DFT results

## orthorhombic BaIn2Se4 in Fddd, #70, Se-on-In antisite defect, Wyckoff position 32h (0.09, 0.3, 0.25)
r²SCAN+rVV10 with HSE06 band edges results
remark: further charges may be stable
no. of unpaired electrons for defect charge +3: 0.00
no. of unpaired electrons for defect charge +2: 1
no. of unpaired electrons for defect charge +1: 0.00
no. of unpaired electrons for defect charge 0: 1
no. of unpaired electrons for defect charge -1: 0.00
no. of unpaired electrons for defect charge -3: 0.00

## hexagonal CsV3O6(SeO3)2 in P63, #173
r²SCAN with spin–orbit coupling results
SOC-induced valence-band spin splitting: 0.00 meV
conduction band spin-splitting energy: 0.00 meV

## SrZnMn(PO4)2 in P-1
r²SCAN+U results
m_e*: 0.52 m_e

## tetragonal Ba2PtH4 in I4/mmm, #139
r2SCAN meta-GGA results
total (electronic + ionic) dielectric constant: 14.2

## HfFeCo in Imma
r2SCAN meta-GGA results
Hf 5d PDOS per atom integrated over occupied states: 3.2
E_F-referenced center of mass of the occupied Hf 5d partial DOS: -2.64 eV
Fe 3d PDOS per atom integrated over occupied states: 6.7
E_F-referenced center of mass of the occupied Fe 3d partial DOS: -2.83 eV
Co 3d PDOS per atom integrated over occupied states: 7.8
E_F-referenced center of mass of the occupied Co 3d partial DOS: -2.39 eV

## orthorhombic ScPtZn in Cmcm, #63, (010) facet, outermost layer half a plane of Zn, subsurface Pt
r2SCAN meta-GGA results
work function: 4.16 eV

## InSbTe3 in P21/m
r²SCAN+rVV10 results
B_0: 30 GPa

## triclinic C22H25NO5S in P1, #1
r²SCAN+rVV10 results
N 2p PDOS per atom integrated over occupied states: 3.8
normalized first moment of the occupied N 2p projected density of states about the VBM: -5.31 eV
S 3p PDOS per atom integrated over occupied states: 3.9
normalized first moment of the occupied S 3p projected density of states about the VBM: -2.63 eV

## P-3m1 ZrTe2(0001) on P21/m V2O5(001)
r²SCAN+rVV10 results
remark: this method failed a lab check: work of separation
work of separation: 0.276 J/m2

## hexagonal KGaSi in P-6m2, #187
r²SCAN shifted to the HSE06 gap results
long-wavelength refractive index: 3.64
electronic dielectric constant: 13.2
RI at 589 nm: 2.96
long-wavelength refractive-index anisotropy: 1.865
birefringence (λ = 589 nm): 0.825
photon energy at which the direct absorption coefficient reaches 1 μm⁻¹: 0.96 eV

## ZrSnPt3Se10 in P3m1, neutral Pt vacancy (site 2 of 3), 45-atom cell
r²SCAN+D3(BJ) results
avg. 1NN radial relaxation around the defect (+ outward, − inward): 0.065 angstrom
largest atomic shift in the host crystal: 0.181 angstrom

## orthorhombic LaYPd2In4 in Amm2, #38
r2SCAN meta-GGA results
La 5d projected DOS at the Fermi level (states/eV per La atom): 1.01
La 4f projected DOS at the Fermi level (states/eV per La atom): 0.060
Y 4d projected DOS at the Fermi level (states/eV per Y atom): 0.99
Pd 4d projected DOS at the Fermi level (states/eV per Pd atom): 0.14
In 5s projected DOS at the Fermi level (states/eV per In atom): 0.055
In 5p projected DOS at the Fermi level (states/eV per In atom): 0.44

## orthorhombic MgNiSnO4 in Imma, #74
r2SCAN meta-GGA results
density: 5.51 g/cm³
energy above the lowest-energy combination of other phases: 18 meV atom⁻¹
atomization energy per atom: 4.97 eV per atom

## monoclinic SrCaYRuO6 in Pc, #7, temp. 300 K
r2SCAN meta-GGA results
lattice component of thermal conductivity (κ_l): 2.8 W/(m K)
isotopically pure lattice thermal conductivity: 2.8 W/(m K)
phonon thermal conductivity for a grain size of 100 nm: 2.1 W/(m K)
lattice thermal diffusivity α_L: 1.1 mm²/s
isochoric heat capacity Cv: 2.53 MJ/(m³ K)
heat-capacity-weighted anharmonic linewidth (% of frequency): 2.8

## cubic Na2SrOsO6 in Fm-3m, #225
r2SCAN meta-GGA results
remark: without LO-TO splitting
highest optical phonon frequency at Γ: 884 1/cm

## RbBiF6 in R-3
r2SCAN meta-GGA results
elastic constant C15: -0.2 GPa

## Ba3Ca2Ag4 in C2/m
r2SCAN meta-GGA results
plasma energy: 2.61 eV
r.m.s. Fermi speed: 3.62 ×10⁵ m/s
product of resistivity and mean free path: 29.3 ×10⁻¹⁶ Ω m²
ω_p,min: 1.82 eV
plasma frequency along the direction where it is highest: 3.06 eV
ρλ product along the best axis: 22.3 ×10⁻¹⁶ Ω m²

## orthorhombic Cs2Ag2HfS4 in C222, #21
r²SCAN+rVV10 results
minimum hafnium–sulfur bond distance d_min: 2.40 angstrom
minimum silver–sulfur bond distance d_min: 2.58 angstrom
minimum cesium–sulfur bond distance d_min: 3.56 angstrom

## triclinic Bi6ScNb3O18 in P1, #1
r2SCAN meta-GGA results
m_e*: 1.30 m_e

## tetragonal ZrRhPtZn in I-4m2, #119
r2SCAN meta-GGA results
plasma energy: 5.10 eV
r.m.s. Fermi speed: 7.47 ×10⁵ m/s
product of resistivity and mean free path: 14.3 ×10⁻¹⁶ Ω m²
ω_p,min: 2.89 eV
plasma frequency along the direction where it is highest: 7.83 eV
ρλ product along the best axis: 6.07 ×10⁻¹⁶ Ω m²

## NbO2 in P2/c
r2SCAN meta-GGA results
absorption cross section per unit volume of a small sphere in water from 400 to 700 nm: 23 μm²/μm³
absorption cross section per unit volume of a small sphere in water from 700 to 1350 nm: 9.9 μm²/μm³

## Mg2RhAu5 in Pbam
r2SCAN meta-GGA results
plasma energy: 4.01 eV
r.m.s. Fermi speed: 6.93 ×10⁵ m/s
product of resistivity and mean free path: 24.4 ×10⁻¹⁶ Ω m²
ω_p,min: 3.72 eV
plasma frequency along the direction where it is highest: 4.36 eV
ρλ product along the best axis: 20.0 ×10⁻¹⁶ Ω m²

## triclinic Sc11Sb3O24 in P1, #1
r²SCAN shifted to the HSE06 gap results
long-wavelength refractive index: 2.01
electronic dielectric constant: 4.04
RI at 589 nm: 2.05
long-wavelength refractive-index anisotropy: 0.024
birefringence (λ = 589 nm): 0.026
Abbe number: 38

## monoclinic PdSeO3 in C2/m, #12, temp. 300 K
r²SCAN+rVV10 results
percentage ratio of third-order to harmonic forces under classical thermal sampling: 15
percent 4-phonon contribution to τ⁻¹ of heat-carrying phonons: 18
tunnelling contribution as a percentage of thermal conductivity: 5

## rhombohedral LaGaO3, Mg on the La site
DD-RSH-CAM results
(+/−) level relative to the valence band maximum: 1.68 eV
(+/−) level's depth below the conduction band minimum: 4.82 eV

## tetragonal Fe3Co in P4/mmm, #123, (201) facet
r2SCAN meta-GGA results
specific surface energy: 2.81 J/m2

## orthorhombic C12H12NaO12Y in C2221, #20
r²SCAN+rVV10 results
band gap pressure coefficient: -106 meV/GPa
calculated volumetric deformation potential of the energy gap: 3.84 eV
calculated derivative of the smallest direct gap with respect to ln V: 3.84 eV
bulk modulus of elasticity: 36.4 GPa

## GaB3N2P2, freestanding sheet, uniaxial strain ε_yy = -1%, y in-plane and ⊥ shortest lattice vector
LAK results
remark: doubtful
electron affinity: 3.36 eV

## rhombohedral Ag3NiSb3S8 in R-3m, #166
r2SCAN meta-GGA results
minimum nickel–sulfur bond distance d_min: 2.49 angstrom
minimum silver–sulfur bond distance d_min: 2.68 angstrom
minimum antimony–sulfur bond distance d_min: 2.69 angstrom

## orthorhombic ScPdPt in Cmcm, #63
r2SCAN meta-GGA results
intensity reflection coefficient at 450 nm: 52 %
intensity reflection coefficient at 550 nm: 52 %
intensity reflection coefficient at 633 nm: 49 %
intensity reflection coefficient at 650 nm: 50 %

## orthorhombic LuSeAt in Pmmn, #59
r²SCAN+rVV10 results
layer thickness d (between outermost atomic centres): 6.70 angstrom
interlayer d-spacing of the bulk: 9.13 angstrom
distance of closest approach between atoms of different layers: 4.26 angstrom

## monoclinic TiS3(001)/tetragonal CuGaTe2(110) heterojunction
r²SCAN+rVV10 with HSE06 band edges results
valence band lineup (TiS3 measured from CuGaTe2): -0.706 eV
conduction band lineup (TiS3 measured from CuGaTe2): -0.820 eV